DFT results

Q: What does DFT-r2SCAN give for cubic double perovskite Ba<sub>2</sub>CaMoO<sub>6</sub>?
A: The zz component of the Ba electric-field-gradient tensor in its principal axis system is 0.00 ×10²¹ V/m², the zz component of the Ca electric-field-gradient tensor in its principal axis system is 0.00 ×10²¹ V/m², the zz component of the Mo electric-field-gradient tensor in its principal axis system is 0.00 ×10²¹ V/m², the zz component of the O electric-field-gradient tensor in its principal axis system is -0.54 ×10²¹ V/m², the EFG asymmetry parameter η at the O site is 0.00 and the modulus of the oxygen nuclear quadrupole coupling e²Qq/h is 0.334 MHz.

Task: estimate the r²SCAN+rVV10 result for monoclinic C16H10AuN6NaS6 (P2_1/c, No. 14).
Answer: zz component of the Na electric-field-gradient tensor in its principal axis system -0.70 ×10²¹ V/m², EFG asymmetry parameter η at the Na site 0.51, modulus of the sodium nuclear quadrupole coupling e²Qq/h 1.77 MHz and highest ν<sub>NQR</sub>(Na) 0.922 MHz

Task: estimate the r²SCAN+rVV10 result for orthorhombic Ba<sub>2</sub>AuS<sub>3</sub> (Immm, #71).
Answer: zz component of the Ba electric-field-gradient tensor in its principal axis system -1.71 ×10²¹ V/m², EFG asymmetry parameter η at the Ba site 0.29, modulus of the barium nuclear quadrupole coupling e²Qq/h 9.75 MHz and highest ν<sub>NQR</sub>(Ba) 4.94 MHz

Q: What does r²SCAN+U give for rhombohedral Cs<sub>2</sub>KMo<sub>3</sub>F<sub>12</sub> (R-3m, #166)?
A: The zz component of the Cs electric-field-gradient tensor in its principal axis system is -3.09 ×10²¹ V/m², the EFG asymmetry parameter η at the Cs site is 0.00, the modulus of the cesium nuclear quadrupole coupling e²Qq/h is 0.256 MHz, the highest ν<sub>NQR</sub>(Cs) is 0.055 MHz, the zz component of the K electric-field-gradient tensor in its principal axis system is 3.03 ×10²¹ V/m² and the EFG asymmetry parameter η at the K site is 0.00.

Q: What does r²SCAN+rVV10 give for Ba8SbP4 (F-43m)?
A: The zz component of the Sb electric-field-gradient tensor in its principal axis system is 0.00 ×10²¹ V/m², the zz component of the P electric-field-gradient tensor in its principal axis system is -0.93 ×10²¹ V/m² and the EFG asymmetry parameter η at the P site is 0.00.

Task: estimate the DFT-r2SCAN result for CoPt3 (C2/m).
Answer: zz component of the Co electric-field-gradient tensor in its principal axis system 2.61 ×10²¹ V/m², modulus of the cobalt nuclear quadrupole coupling e²Qq/h 26.5 MHz and highest ν<sub>NQR</sub>(Co) 5.60 MHz

Q: What does DFT-r2SCAN give for monoclinic Bi<sub>2</sub>MgMnS<sub>4</sub>Cl<sub>2</sub> (C2/m, #12)?
A: The zz component of the Bi electric-field-gradient tensor in its principal axis system is -28.2 ×10²¹ V/m², the EFG asymmetry parameter η at the Bi site is 0.25, the modulus of the bismuth nuclear quadrupole coupling e²Qq/h is 288 MHz, the highest ν<sub>NQR</sub>(Bi) is 47.8 MHz, the zz component of the Mg electric-field-gradient tensor in its principal axis system is 0.69 ×10²¹ V/m² and the EFG asymmetry parameter η at the Mg site is 0.98.

Q: What does DFT-r2SCAN give for hexagonal Tb<sub>3</sub>Co<sub>11</sub>B<sub>4</sub> (P6/mmm, #191)?
A: The zz component of the B electric-field-gradient tensor in its principal axis system is -0.25 ×10²¹ V/m², the EFG asymmetry parameter η at the B site is 0.00, the modulus of the boron nuclear quadrupole coupling e²Qq/h is 0.244 MHz and the highest ν<sub>NQR</sub>(B) is 0.122 MHz.

Q: What does DFT-r2SCAN give for trigonal CaCrTeO<sub>6</sub> (P-31c, #163)?
A: The zz component of the Ca electric-field-gradient tensor in its principal axis system is 1.57 ×10²¹ V/m², the EFG asymmetry parameter η at the Ca site is 0.80, the modulus of the calcium nuclear quadrupole coupling e²Qq/h is 1.55 MHz, the highest ν<sub>NQR</sub>(Ca) is 0.309 MHz, the zz component of the Cr electric-field-gradient tensor in its principal axis system is -8.23 ×10²¹ V/m² and the EFG asymmetry parameter η at the Cr site is 0.06.

Task: estimate the DFT-r2SCAN result for Cs4Ag3CaF12 (Im-3m).
Answer: zz component of the Ca electric-field-gradient tensor in its principal axis system -1.80 ×10²¹ V/m², EFG asymmetry parameter η at the Ca site 0.07, modulus of the calcium nuclear quadrupole coupling e²Qq/h 1.78 MHz and highest ν<sub>NQR</sub>(Ca) 0.381 MHz

Q: What does DFT-r2SCAN give for tetragonal YScOSe<sub>2</sub> (P4/nmm, #129)?
A: The zz component of the O electric-field-gradient tensor in its principal axis system is 1.03 ×10²¹ V/m², the EFG asymmetry parameter η at the O site is 0.00, the modulus of the oxygen nuclear quadrupole coupling e²Qq/h is 0.641 MHz and the highest ν<sub>NQR</sub>(O) is 0.192 MHz.

Q: What does DFT-r2SCAN give for tetragonal ScPd<sub>14</sub>Cu (P4/mmm, #123)?
A: The zz component of the Sc electric-field-gradient tensor in its principal axis system is -0.47 ×10²¹ V/m², the EFG asymmetry parameter η at the Sc site is 0.00, the modulus of the scandium nuclear quadrupole coupling e²Qq/h is 2.51 MHz, the highest ν<sub>NQR</sub>(Sc) is 0.537 MHz, the zz component of the Cu electric-field-gradient tensor in its principal axis system is 0.64 ×10²¹ V/m² and the EFG asymmetry parameter η at the Cu site is 0.00.

Q: What does r²SCAN+rVV10 give for monoclinic Ba<sub>2</sub>CeThS<sub>6</sub> (P2<sub>1</sub>/c, #14)?
A: The zz component of the Th electric-field-gradient tensor in its principal axis system is -4.28 ×10²¹ V/m², the EFG asymmetry parameter η at the Th site is 0.73, the modulus of the thorium nuclear quadrupole coupling e²Qq/h is 322 MHz and the highest ν<sub>NQR</sub>(Th) is 89.0 MHz.

Q: What does DFT-r2SCAN give for tetragonal Ba<sub>2</sub>Au<sub>4</sub>Ga<sub>3</sub>Al (P-4m2, #115)?
A: The zz component of the Ba electric-field-gradient tensor in its principal axis system is 1.29 ×10²¹ V/m², the EFG asymmetry parameter η at the Ba site is 0.62, the modulus of the barium nuclear quadrupole coupling e²Qq/h is 7.35 MHz, the highest ν<sub>NQR</sub>(Ba) is 3.91 MHz, the zz component of the Al electric-field-gradient tensor in its principal axis system is -0.83 ×10²¹ V/m² and the EFG asymmetry parameter η at the Al site is 0.00.

Task: estimate the DFT-r2SCAN result for monoclinic SrAc<sub>2</sub>PtO<sub>6</sub> (P2<sub>1</sub>/c, #14).
Answer: zz component of the Sr electric-field-gradient tensor in its principal axis system -1.93 ×10²¹ V/m², EFG asymmetry parameter η at the Sr site 0.76, modulus of the strontium nuclear quadrupole coupling e²Qq/h 14.2 MHz, highest ν<sub>NQR</sub>(Sr) 2.25 MHz, zz component of the Ac electric-field-gradient tensor in its principal axis system -27.3 ×10²¹ V/m² and EFG asymmetry parameter η at the Ac site 0.28

Task: estimate the r²SCAN+rVV10 result for hexagonal GdPo (P-6m2, #187).
Answer: zz component of the Gd electric-field-gradient tensor in its principal axis system -2.77 ×10²¹ V/m², EFG asymmetry parameter η at the Gd site 0.00, modulus of the gadolinium nuclear quadrupole coupling e²Qq/h 85.1 MHz, highest ν<sub>NQR</sub>(Gd) 42.5 MHz, zz component of the Po electric-field-gradient tensor in its principal axis system 11.0 ×10²¹ V/m² and EFG asymmetry parameter η at the Po site 0.00